DFT results

orthorhombic cadmium silicide CdSi (#63) by r2SCAN+SOC -> average volume per atom 22 Å³ per atom
tetragonal Y5RuCu4 intermetallic (#123) by r2SCAN meta-GGA -> average volume per atom 21 Å³ per atom
AlGaTe2 (Cm) by PET-OMat-S+D3(BJ) (machine-learned potential) -> average volume per atom 30 Å³ per atom
orthorhombic ScMo3 intermetallic (#71) by r2SCAN meta-GGA -> average volume per atom 17 Å³ per atom
LiUTa2N4 (P2/m) by r2SCAN meta-GGA -> average volume per atom 11 Å³ per atom
ZrIrZnIn (F-43m) by DFT (PBEsol) -> average volume per atom 17 Å³ per atom
monoclinic InGa3N3As (#8), (010) plane strained biaxially by +2% by r2SCAN meta-GGA -> average volume per atom 15 Å³ per atom
orthorhombic TiRu6Ga5 intermetallic (#65) by r2SCAN meta-GGA -> average volume per atom 14 Å³ per atom
Fe4Be21B3 (R-3m) by r2SCAN meta-GGA -> average volume per atom 8 Å³ per atom
rhombohedral cesium rubidium copper antimonide Cs3Rb2CuSb2 (#166) by SevenNet-0+D3(BJ) (machine-learned potential) -> average volume per atom 39 Å³ per atom
orthorhombic magnesium scandium hafnium sulfide MgScHfS4 (#74) by r2SCAN meta-GGA -> average volume per atom 21 Å³ per atom
CsGeClF2 (P21/m) by r2SCAN+rVV10 -> average volume per atom 25 Å³ per atom